First-principles data

## ZrIr3 in P6_3/mmc
r²SCAN results
average volume of zirconium atoms by Bader partitioning: 11.1 Å³
average volume of iridium atoms by Bader partitioning: 17.1 Å³

## MgCrSe2 in P4/mmm
r²SCAN results
average volume of magnesium atoms by Bader partitioning: 5.9 Å³
average volume of chromium atoms by Bader partitioning: 12.6 Å³
average volume of selenium atoms by Bader partitioning: 30.0 Å³

## La2Ir3AuSi4 in P-4m2
r²SCAN results
average volume of lanthanum atoms by Bader partitioning: 19.7 Å³
average volume of iridium atoms by Bader partitioning: 23.5 Å³
average volume of gold atoms by Bader partitioning: 21.2 Å³
average volume of silicon atoms by Bader partitioning: 12.6 Å³

## Ba8RhCuAu2 in P2/m
r²SCAN results
average volume of barium atoms by Bader partitioning: 44.1 Å³
average volume of rhodium atoms by Bader partitioning: 48.2 Å³
average volume of copper atoms by Bader partitioning: 48.9 Å³
average volume of gold atoms by Bader partitioning: 54.5 Å³

## CaAuScSe3 in P2_1/m
r²SCAN results
average volume of calcium atoms by Bader partitioning: 14.0 Å³
average volume of gold atoms by Bader partitioning: 21.7 Å³
average volume of scandium atoms by Bader partitioning: 10.8 Å³
average volume of selenium atoms by Bader partitioning: 30.1 Å³

## Rh2PtZn in I-4m2
r²SCAN results
average volume of rhodium atoms by Bader partitioning: 14.5 Å³
average volume of platinum atoms by Bader partitioning: 16.9 Å³
average volume of zinc atoms by Bader partitioning: 10.1 Å³

## CaPdGa11 in C2/m
r²SCAN results
average volume of calcium atoms by Bader partitioning: 15.3 Å³
average volume of palladium atoms by Bader partitioning: 18.9 Å³
average volume of gallium atoms by Bader partitioning: 18.6 Å³

## MgHf2Pd9 in P4/mmm
r²SCAN results
average volume of magnesium atoms by Bader partitioning: 5.6 Å³
average volume of hafnium atoms by Bader partitioning: 12.3 Å³
average volume of palladium atoms by Bader partitioning: 17.5 Å³

## Ca6Al2Bi in Immm
r²SCAN results
average volume of calcium atoms by Bader partitioning: 20.6 Å³
average volume of aluminum atoms by Bader partitioning: 49.1 Å³
average volume of bismuth atoms by Bader partitioning: 65.5 Å³

## Cs3CeY3Se8 in R-3m
r2SCAN+rVV10 results
average volume of cesium atoms by Bader partitioning: 37.9 Å³
average volume of cerium atoms by Bader partitioning: 19.5 Å³
average volume of yttrium atoms by Bader partitioning: 15.3 Å³
average volume of selenium atoms by Bader partitioning: 38.8 Å³

## LiBa5Nb4O15 in R-3m
r²SCAN results
average volume of lithium atoms by Bader partitioning: 3.2 Å³
average volume of barium atoms by Bader partitioning: 21.7 Å³
average volume of niobium atoms by Bader partitioning: 9.2 Å³
average volume of oxygen atoms by Bader partitioning: 13.3 Å³

## Mg4PdSn2 in Cmmm
r²SCAN results
average volume of magnesium atoms by Bader partitioning: 7.4 Å³
average volume of palladium atoms by Bader partitioning: 38.4 Å³
average volume of tin atoms by Bader partitioning: 41.9 Å³

## Au3In2Ga in C2/c
r²SCAN results
average volume of gold atoms by Bader partitioning: 24.7 Å³
average volume of indium atoms by Bader partitioning: 19.0 Å³
average volume of gallium atoms by Bader partitioning: 14.1 Å³

## MoFe3Ir12 in P4/mmm
r²SCAN results
average volume of molybdenum atoms by Bader partitioning: 11.2 Å³
average volume of iron atoms by Bader partitioning: 9.1 Å³
average volume of iridium atoms by Bader partitioning: 15.4 Å³

## SrPd4F12 in Im-3
r²SCAN results
average volume of strontium atoms by Bader partitioning: 15.3 Å³
average volume of palladium atoms by Bader partitioning: 13.8 Å³
average volume of fluorine atoms by Bader partitioning: 14.2 Å³

## NiSn in P6/mmm
r²SCAN results
average volume of nickel atoms by Bader partitioning: 12.9 Å³
average volume of tin atoms by Bader partitioning: 21.1 Å³